DFT results

Q: What does LDA give for triclinic Pd$_{2}$AlGaTe$_{8}$ (palladium aluminum gallium telluride) (space group P-1) (remark: doubtful: it includes the strain energy of another functional's geometry)?
A: The ΔE$_{mix}$ vs. C2/m PdAlTe$_{4}$ and C2/m PdGaTe$_{4}$ is 1.060 meV per atom.